Q: What does r2SCAN give for ErYO2(OH)2 [No. 6]?
A: The Vzz at the Y nucleus is -1.86 ×10²¹ V/m² and the EFG asymmetry (Y) is 0.31.